Calculated properties

compound, space group, case, theory, remark, result
Ru₂MgY₂, Immm, -, r2SCAN meta-GGA, -, mean Ru spin magnetic moment including the spin polarization it induces 0.40 μ_B
SnPt₄Sr₂As₃, P4̄m2, -, r2SCAN meta-GGA, -, (ρλ)_max (worst transport axis) 21.4 ×10⁻¹⁶ Ω m²
MnPt, P4/mmm, "(110) in-plane biaxial strain of +2.25%, no out-of-plane cell relaxation", PET-OMat-S (machine-learned potential), -, highest Gamma-point phonon wavenumber of the calculated cell 216.3 cm^-1
SnMn₄O₈, C2/m, -, r2SCAN+U shifted to the HSE06 gap, -, n(0) 2.08; electronic part of the relative permittivity (εel) 4.32; refractive index at 589 nm 2.17; optical birefringence (λ → ∞) 0.278; birefringence at a wavelength of 589 nm 0.333; Vd 14
BiLuO₂, R3̄m, -, r2SCAN meta-GGA, -, vibrational free energy F_vib at T = 50 K 44 meV per atom; vibrational free energy F_vib at T = 100 K 39 meV per atom; vibrational free energy F_vib at T = 200 K 22 meV per atom; vibrational free energy F_vib at T = 298 K -5 meV per atom; vibrational free energy F_vib at T = 600 K -128 meV per atom; vibrational free energy F_vib at T = 1000 K -348 meV per atom
MoIn₂O₆, P4₂/mnm, "Oᵢ, under the most favorable growth conditions for the defect", r2SCAN with HSE06 band edges, further charges may be stable, defect formation energy with EF halfway between the VBM and CBM 2.87 eV
La8PbGe5, I-4, -, r2SCAN meta-GGA, -, modulus of rigidity 29 GPa; Young's modulus of elasticity 73 GPa
ZnSe(100) covered by MgF₂(100), -, -, r2SCAN+rVV10, -, W_sep 0.207 J/m2; closest atomic contact across the interface 2.35 angstrom; interface dipole -0.0666 eV
NbZn7, Fm-3m, -, r2SCAN meta-GGA, -, modulus of rigidity 35.2 GPa; Young's modulus of elasticity 95.3 GPa; negative ratio of transverse to axial strain 0.35; calculated density 7.68 g cm⁻³; bulk modulus under hydrostatic loading 107 GPa; AU 4.3
La₄Si₂O₇S₃, I4₁/amd, "vanadium at the lanthanum position, site multiplicity 16, Wyckoff letter h, frac. coords 0 0.01 0.34", r2SCAN with HSE06 band edges, further charges may be stable, (+/2+) CTL below the CBM 3.69 eV; (0/+) CTL above the VBM 0.70 eV; (0/+) CTL below the CBM 3.04 eV; (-/0) CTL above the VBM 1.53 eV; (-/0) CTL below the CBM 2.21 eV
Tm2Au2In, P4/mbm, -, r2SCAN meta-GGA, -, elastic tensor component C11 141 GPa; elastic tensor component C12 78.4 GPa; elastic tensor component C13 76.5 GPa; elastic tensor component C33 122 GPa; elastic tensor component C44 51.8 GPa; elastic tensor component C66 45.4 GPa
Ga₄Rh₂LaSr, Amm2, -, r2SCAN meta-GGA, -, DOS(EF) 0.46 per eV per atom
FeSe2, Pa-3, -, HSE06 with spin–orbit coupling, -, undoped electrical conductivity over relaxation time at 900 K 0.00086 ×10¹⁸ per Ω m s
SnHf₅N₈, F4̄3m, -, rev-vdW-DF2, -, hole effective mass mh* harmonically averaged over directions 0.578 m_0
VNb₃TaN₅, P3m1, -, DFT (PBEsol), -, lowest optical-branch frequency at the BZ center (negative for an imaginary mode) 101.6 cm^-1
AmPdRa₂O₆, Fm3̄m, -, r2SCAN meta-GGA, -, volume magnetization μ0M 0.39 T; DOS spin polarization at EF 100 %
half-Heusler MgAuSn, F-43m, (100) surface, r2SCAN meta-GGA, -, work function φ 4.28 eV
"Ge(100) covered by cubic CsPbBr₃(110), fit 4", -, -, r2SCAN+rVV10, -, W_sep 0.620 J/m2; closest atomic contact across the interface 2.51 angstrom; interface dipole -0.324 eV
NiPtSb2, P-3m1, -, SevenNet-0 (machine-learned potential), -, elastic stiffness coefficient c44 21.09 GPa; Poisson's ratio from the Hill-averaged bulk and shear moduli 0.461; aggregate compressional wave velocity VP 3.618 km/s; vt (polycrystal) 0.977 km/s; Debye temperature (elastic) 122.8 K
L12 Pt₃Zr, Pm3̄m, "(110)-oriented surface, terminated by a half layer of ZrPt, with 2 Pt beneath", r2SCAN meta-GGA, -, γ_surf 2.29 J/m2
La₂O₃ glass, -, "Al_La, site-to-site average", HSE06 hybrid DFT, this method failed its lab check; a learned potential made the glass; the carrier often lies away from the defect, (0/+) CTL above the VBM 0.76 eV; (0/+) CTL below the CBM 4.00 eV; (-/0) CTL above the VBM 4.09 eV; (-/0) CTL below the CBM 0.67 eV
Sn₂Hg₂AsSb₃, Cm, -, MS-PBEl, -, DOS near EF (about ±0.4 eV) 0.166 states/eV per atom
ScNbO₄ (scandium niobate), C2/m, 300 K, r2SCAN meta-GGA, -, κ-weighted median phonon group velocity for transport along the most conductive direction 3.0 km/s; median lifetime of heat-carrying phonons along the direction of highest thermal conductivity 7.2 ps
ZrSSe, P3m1, ε_biax = +3% in the (0001) plane, r2SCAN+D3(BJ), -, lattice strain Δd/d0 of the (0001) planes -1.473 %